{"formula": "tetragonal Ca5Sn3", "sg": "I4/mcm", "xc": "DFT-r2SCAN", "formation energy relative to the convex hull [meV per atom]": 6, "cohesive energy E_c [eV per atom]": 3.28, "DOS at the Fermi level [per eV per atom]": 0.25, "band value of the electronic specific heat coefficient [mJ/(mol K²)]": 4.72, "density [g/cm³]": 3.61, "formation energy with SOC [eV per atom]": -0.758}
{"formula": "hexagonal BaBi", "sg": "P6_3/mmc", "xc": "r²SCAN+rVV10", "formation energy relative to the convex hull [meV per atom]": 31, "cohesive energy E_c [eV per atom]": 3.46, "DOS at the Fermi level [per eV per atom]": 0.36, "band value of the electronic specific heat coefficient [mJ/(mol K²)]": 1.70, "density [g/cm³]": 6.45, "formation energy with SOC [eV per atom]": -1.077}
{"formula": "tetragonal Ba2MgGa4Ge3", "sg": "P-4m2", "xc": "DFT-r2SCAN", "formation energy relative to the convex hull [meV per atom]": 122, "cohesive energy E_c [eV per atom]": 3.27, "DOS at the Fermi level [per eV per atom]": 0.35, "band value of the electronic specific heat coefficient [mJ/(mol K²)]": 8.3, "density [g/cm³]": 5.62}
{"formula": "rhombohedral Ba2SrBiO6", "sg": "R-3", "xc": "DFT-r2SCAN", "formation energy relative to the convex hull [meV per atom]": 67, "cohesive energy E_c [eV per atom]": 4.70, "DOS at the Fermi level [per eV per atom]": 0.58, "band value of the electronic specific heat coefficient [mJ/(mol K²)]": 13.7, "density [g/cm³]": 6.42, "formation energy with SOC [eV per atom]": -2.138}